Simulation summary

| formula | space group | system | theory | remark | result |
|---|---|---|---|---|---|
| Fm-3m LiCl(100)/F-43m GaAs(100) stack | - | - | r2SCAN+rVV10 | - | work of separation 0.227 J/m²; shortest distance across 2.91 Å; interface dipole -0.616 eV |
| Sc-Fe-Ga compound Sc6FeGa2 | P-62m, no. 189 | - | r²SCAN | - | interband ε2 (3 eV) 11; interband ε2 (5 eV) 6.1 |
| NiPt2Te4 (nickel platinum telluride) | C2/m, no. 12 | - | r²SCAN | - | mean Bader basin volume (Ni) 12.4 Å³; mean Bader basin volume (Pt) 20.8 Å³; mean Bader basin volume (Te) 25.9 Å³ |
| BaCaVF6 (barium calcium vanadium fluoride) | P-31c, no. 163 | - | r2SCAN+U | - | energy above hull 70 meV/atom; density 3.64 g/cm³ |
| PrOsPO | P4/nmm | - | r²SCAN | 4f levels left out | theoretical band gap 0.0 eV |
| Ta4Re | I4/m | at 10 GPa | GGA-PBEsol | - | volume 16 Å³/atom |
| Li8PoO6 | R-3, no. 148 | - | r²SCAN | - | distance to the next valence band 1.36 eV |
| IrO2 | P42/mnm | - | the Boltzmann equation for a metal (on r2SCAN's electron-phonon coupling, with PBEsol's spin-orbit correction) | - | mean free path of electrons at 300 K in r2SCAN, with any correction for spin-orbit coupling 11.8 nm; phonon-limited resistivity at 300 K in r2SCAN, with any correction for spin-orbit coupling 13.25 μΩ cm; resistivity at 300 K of a square wire 8 nm wide in r2SCAN, with any correction for spin-orbit coupling 24.2 μΩ cm; Drude lifetime of the electrons at 300 K in r2SCAN, with any correction for spin-orbit coupling 33.6 fs; ratio of the highest to the lowest resistivity by direction 1.63; phonon-limited resistivity at 300 K along the best direction 11.53 μΩ cm |
| Ba2PaSbS6 | P4/mmm, no. 123 | - | HSE06 | - | theoretical band gap with spin-orbit coupling 0.00 eV |
| RaAl4S7 (radium aluminum sulfide) | Pmn2_1, no. 31 | - | r²SCAN | - | rms displacement at 298 K (S, a) 0.103 Å; rms displacement at 298 K (S, b) 0.109 Å; rms displacement at 298 K (S, c) 0.108 Å |
| ordered Hf0.5Ti0.5S2 | P2_1/m, no. 11 | neutral V_S (next to 3 Ti), supercell of 36 atoms | PBEsol+DMFT | doubtful: differences from other cells or methods may come from unequal k-meshes, smearings or other settings | largest lasting moment of a d shell in the paramagnet 0.464 μB; largest instantaneous moment of a d shell 1.484 μB |
| Ti2Pt2InSb (titanium platinum indium antimonide) | I-42d, no. 122 | - | r²SCAN | signs depend on the cell's orientation | piezoelectric stress coefficient (e14) 0.51 C/m²; piezoelectric stress coefficient (e36) 0.53 C/m² |
| Ba2BeUS5 | Cmc21 | - | r2SCAN+rVV10 shifted to the HSE06 gap | - | theoretical onset above band gap 0.00 eV; onset of direct absorption at 10 per μm 2.35 eV |
| La4SiO8 | Pnma, no. 62 | C_O, direct coordinates 0.34 0.25 0.76, Wyckoff symbol 4c | r2SCAN with HSE06 band edges | further charges may be stable | transition level above valence band (+4/+3) 2.31 eV; transition level below conduction band (+4/+3) 3.40 eV; transition level above valence band (+3/0) 2.67 eV; transition level below conduction band (+3/0) 3.03 eV; transition level above valence band (0/-1) 2.73 eV; transition level below conduction band (0/-1) 2.97 eV |
| CaCd2Zn2Te5 (calcium cadmium zinc telluride) | R3m, no. 160 | +0.75% uniaxial strain parallel to [0001] | r²SCAN | - | energy relative to the unstrained cell 0.354 meV/atom; uniaxial stress, positive in tension 0.446 GPa |
| Ca2Pt3Al4Ge | P-4m2 | - | r²SCAN | - | plasma frequency 5.12 eV; rms Fermi velocity 6.67 ×10⁵ m/s; resistivity times mean free path 13.1 ×10⁻¹⁶ Ω m²; lowest plasma frequency 3.05 eV; highest plasma frequency 5.88 eV; resistivity times mean free path along best axis 9.92 ×10⁻¹⁶ Ω m² |